DFT results

r²SCAN with HSE06 band edges predicts that Ta_Ti in triclinic Ti2O(PO4)2 (space group P-1) (site 2i at 0.28 0.77 0.15, in the growth that favours it most) (remark: further charges may be stable) has a formation energy with Fermi level at valence band top (charge +1) of -3.21 eV.